First-principles data

[r2SCAN with HSE06 band edges] AlN (aluminium nitride) (space group P4₂/mnm, #136), N-on-Al antisite defect (N_{Al}): ZPL energy for electron capture by the 0 charge state = 2.67 eV, reorganisation energy λ for electron capture by a centre of charge 0 = 2.66 eV, mean phonon energy ħω for electron capture at q = 0 = 40 meV, lower limit of the Huang-Rhys parameter for electron capture at q = 0 = 66.2, classical electron capture barrier for charge state 0 = 0.00 eV
[r2SCAN with HSE06 band edges] InLaS₃ (space group Pnma, #62), S interstitial (Sᵢ): ZPL energy for electron capture by the +2 charge state = 1.02 eV, classical electron capture barrier for charge state +2 = 0.00 eV
[r2SCAN+rVV10 with HSE06 band edges] C₁₀H₁₀N₂S₆Zn (space group C2/c, #15), substitutional O on the N site (O_{N}): ZPL energy for electron capture by the +1 charge state = 2.15 eV, reorganisation energy λ for electron capture by a centre of charge +1 = 0.47 eV, mean phonon energy ħω for electron capture at q = +1 = 79 meV, classical electron capture barrier for charge state +1 = 1.48 eV, vertical emission energy for radiative electron capture by the +1 state = 1.67 eV, luminescence band width at 300 K for capture of an electron by the defect with charge +1 = 0.48 eV
[r2SCAN with HSE06 band edges] AgCoO₂ (silver cobaltite) (space group P6₃/mmc, #194), substitutional Ni on the Co site (Ni_{Co}): ZPL energy for electron capture by the +1 charge state = 1.49 eV, reorganisation energy λ for electron capture by a centre of charge +1 = 0.21 eV, mean phonon energy ħω for electron capture at q = +1 = 62 meV, lower limit of the Huang-Rhys parameter for electron capture at q = +1 = 3.3, classical electron capture barrier for charge state +1 = 2.00 eV, vertical emission energy for radiative electron capture by the +1 state = 1.28 eV
[r2SCAN+rVV10 with HSE06 band edges] AlAuSe₂ (space group Ibam, #72), Se-on-Al antisite defect (Se_{Al}) (remark: further charges may be stable): ZPL (h⁺ capture at q = -3) = 1.28 eV, relaxation energy E_rel (hole capture, initial charge -3) = 0.24 eV, luminescence peak if a centre of charge -3 captures a hole radiatively = 1.03 eV, FWHM at 300 K of the luminescence from hole capture by a centre of charge -3 = 0.27 eV
[r2SCAN with HSE06 band edges] Bi₄AgF₁₃ (space group I4̄, #82), substitutional O on the F site (O_{F}), site 2c at 0 0.5 0.25 (remark: further charges may be stable): ZPL energy for electron capture by the 0 charge state = 4.18 eV, reorganisation energy λ for electron capture by a centre of charge 0 = 1.41 eV, mean phonon energy ħω for electron capture at q = 0 = 41 meV, lower limit of the Huang-Rhys parameter for electron capture at q = 0 = 34.6, classical electron capture barrier for charge state 0 = 1.35 eV, vertical emission energy for radiative electron capture by the 0 state = 2.76 eV
[r2SCAN+rVV10 with HSE06 band edges] BaP₃ (space group C2/m, #12), substitutional C on the P site (C_{P}), site 4i at 0.41 0 0.02: ZPL (h⁺ capture at q = -1) = 0.81 eV, relaxation energy E_rel (hole capture, initial charge -1) = 0.30 eV, avg. phonon energy (h⁺ capture at q = -1) = 38 meV, lower bound on the Huang–Rhys factor S for hole capture in charge state -1 = 7.9, classical barrier for nonradiative hole capture in charge state -1 = 0.22 eV, luminescence peak if a centre of charge -1 captures a hole radiatively = 0.51 eV
[r2SCAN+rVV10 with HSE06 band edges] HgAg₂GeTeS₃ (space group Cm, #8), S vacancy (V_{S}), site 4b at 0.35 0.28 0.23 (remark: further charges may be stable): ZPL (h⁺ capture at q = +1) = 0.51 eV, relaxation energy E_rel (hole capture, initial charge +1) = 0.24 eV, avg. phonon energy (h⁺ capture at q = +1) = 16 meV, lower bound on the Huang–Rhys factor S for hole capture in charge state +1 = 15.1, classical barrier for nonradiative hole capture in charge state +1 = 0.07 eV